Calculated properties

Tl2Sr2Pb2Mg3Ge4S16 (space group I-42d) (temperature: 300) was studied in Boltzmann equation in r2SCAN, where its r2SCAN BTE lattice thermal conductivity at room temperature, averaged over x, y and z equals 0.42 W m⁻¹ K⁻¹, its κ_lat along the lowest-conductivity axis (T = 300 K, BTE, r²SCAN) equals 0.36 W m⁻¹ K⁻¹, its κL,max/κL,min at room temperature (r2SCAN, BTE) equals 1.23, its mean relative phonon linewidth at room temperature (r2SCAN) equals 4.5 % and its r2SCAN coherence fraction κC/(κP + κC) at room temperature equals 60 %.

Within Boltzmann equation in r2SCAN+rVV10, MgBeSe₂ (space group P-4m2) (temperature: 300) is found to have a r2SCAN BTE lattice thermal conductivity at room temperature, averaged over x, y and z of 25.27 W m⁻¹ K⁻¹, a κ_lat along the lowest-conductivity axis (T = 300 K, r2SCAN+rVV10) of 20.6 W m⁻¹ K⁻¹, a κL,max/κL,min at room temperature (r2SCAN, BTE) of 1.34, a mean relative phonon linewidth at room temperature (BTE, r2SCAN) of 0.70 % and a relative coherence contribution to the lattice thermal conductivity at room temperature (BTE, r2SCAN) of 0.00 %.

sulvanite-type Cu3VTe4 (space group P-43m) (temperature: 300) was studied in Boltzmann equation in r2SCAN, where its r2SCAN BTE lattice thermal conductivity at room temperature, averaged over x, y and z equals 6.44 W m⁻¹ K⁻¹, its κ_lat along the lowest-conductivity axis (T = 300 K, BTE, r²SCAN) equals 6.44 W m⁻¹ K⁻¹, its κL,max/κL,min at room temperature (r2SCAN, BTE) equals 1.00, its mean relative phonon linewidth at room temperature (BTE, r2SCAN) equals 0.81 % and its relative coherence contribution to the lattice thermal conductivity at room temperature (BTE, r2SCAN) equals 0.78 %.

Within Boltzmann equation in r2SCAN, Ca2Ge3O8 (space group R-3m) (temperature: 300) is found to have a r2SCAN BTE lattice thermal conductivity at room temperature, averaged over x, y and z of 14.90 W m⁻¹ K⁻¹, a lattice thermal conductivity along the least conductive direction at room temperature (r2SCAN) of 12.3 W m⁻¹ K⁻¹, a κL,max/κL,min at room temperature (r2SCAN, BTE) of 1.32, a mean relative phonon linewidth at room temperature (BTE, r2SCAN) of 1.46 % and a relative coherence contribution to the lattice thermal conductivity at room temperature (BTE, r2SCAN) of 3.20 %.

BaLa₂Mn₄As₄O₂ (space group I4/mmm) (temperature: 300) was studied in Boltzmann equation in r2SCAN (remark: without scattering by spins), where its r2SCAN BTE lattice thermal conductivity at room temperature, averaged over x, y and z equals 5.88 W m⁻¹ K⁻¹, its lattice thermal conductivity along the least conductive direction at room temperature (r2SCAN) equals 2.62 W m⁻¹ K⁻¹ and its r2SCAN anisotropy ratio (max/min) of the lattice thermal conductivity κL at room temperature equals 2.9.

Li₂CuVSe₄ (space group P-42m) (temperature: 300) was studied in Boltzmann equation in r2SCAN, where its r2SCAN BTE lattice thermal conductivity at room temperature, averaged over x, y and z equals 3.78 W m⁻¹ K⁻¹, its lattice thermal conductivity along the least conductive direction at room temperature (r2SCAN) equals 2.11 W m⁻¹ K⁻¹, its r2SCAN anisotropy ratio (max/min) of the lattice thermal conductivity κL at room temperature equals 3.4, its mean relative phonon linewidth at room temperature (r2SCAN) equals 2.5 % and its relative coherence contribution to the lattice thermal conductivity at room temperature (BTE, r2SCAN) equals 2.21 %.

Within Boltzmann equation in r2SCAN, NaHgCdInTe₄ (space group I-4) (temperature: 300) is found to have a r2SCAN BTE lattice thermal conductivity at room temperature, averaged over x, y and z of 0.62 W m⁻¹ K⁻¹, a κ_lat along the lowest-conductivity axis (T = 300 K, BTE, r²SCAN) of 0.53 W m⁻¹ K⁻¹, a κL,max/κL,min at room temperature (r2SCAN, BTE) of 1.26, a mean relative phonon linewidth at room temperature (BTE, r2SCAN) of 4.51 % and a relative coherence contribution to the lattice thermal conductivity at room temperature (BTE, r2SCAN) of 12.18 %.

CsGa₅Te₈ (space group I-4m2) (temperature: 300) was studied in Boltzmann equation in r2SCAN+rVV10, where its r2SCAN BTE lattice thermal conductivity at room temperature, averaged over x, y and z equals 1.42 W m⁻¹ K⁻¹, its κ_lat along the lowest-conductivity axis (T = 300 K, BTE, r²SCAN) equals 1.25 W m⁻¹ K⁻¹, its κL,max/κL,min at room temperature (r2SCAN, BTE) equals 1.40, its mean relative phonon linewidth at room temperature (BTE, r2SCAN) equals 1.14 % and its relative coherence contribution to the lattice thermal conductivity at room temperature (BTE, r2SCAN) equals 7.28 %.

Within Boltzmann equation in r2SCAN+rVV10, Be₄GeTe₅ (space group P3m1) (temperature: 300) is found to have a r2SCAN BTE lattice thermal conductivity at room temperature, averaged over x, y and z of 11.57 W m⁻¹ K⁻¹, a κ_lat along the lowest-conductivity axis (T = 300 K, r2SCAN+rVV10) of 2.51 W m⁻¹ K⁻¹, a κL,max/κL,min (r2SCAN+vdW, 300 K) of 6.4 and a relative coherence contribution to the lattice thermal conductivity at room temperature (BTE, r2SCAN) of 0.77 %.

BaSr₃In₅Ga₃Ge₁₅ (space group R3) (temperature: 300) was studied in Boltzmann equation in r2SCAN, where its r2SCAN BTE lattice thermal conductivity at room temperature, averaged over x, y and z equals 0.41 W m⁻¹ K⁻¹, its κ_lat along the lowest-conductivity axis (T = 300 K, BTE, r²SCAN) equals 0.39 W m⁻¹ K⁻¹, its κL,max/κL,min at room temperature (r2SCAN, BTE) equals 1.14, its mean relative phonon linewidth at room temperature (BTE, r2SCAN) equals 3.66 % and its relative coherence contribution to the lattice thermal conductivity at room temperature (BTE, r2SCAN) equals 52.68 %.

Within Boltzmann equation in r2SCAN, Li₂HfTiRh₂GeSi (space group R3m) (temperature: 300) is found to have a r2SCAN BTE lattice thermal conductivity at room temperature, averaged over x, y and z of 10.74 W m⁻¹ K⁻¹, a κ_lat along the lowest-conductivity axis (T = 300 K, BTE, r²SCAN) of 9.24 W m⁻¹ K⁻¹, a κL,max/κL,min at room temperature (r2SCAN, BTE) of 1.24, a mean relative phonon linewidth at room temperature (BTE, r2SCAN) of 0.70 % and a relative coherence contribution to the lattice thermal conductivity at room temperature (BTE, r2SCAN) of 1.26 %.

NaLuMg6S8 (space group R-3m) (temperature: 300) was studied in Boltzmann equation in r2SCAN, where its r2SCAN BTE lattice thermal conductivity at room temperature, averaged over x, y and z equals 8.80 W m⁻¹ K⁻¹, its lattice thermal conductivity along the least conductive direction at room temperature (r2SCAN) equals 2.14 W m⁻¹ K⁻¹, its r2SCAN anisotropy ratio (max/min) of the lattice thermal conductivity κL at room temperature equals 5.7, its mean relative phonon linewidth at room temperature (r2SCAN) equals 1.2 % and its relative coherence contribution to the lattice thermal conductivity at room temperature (BTE, r2SCAN) equals 2.01 %.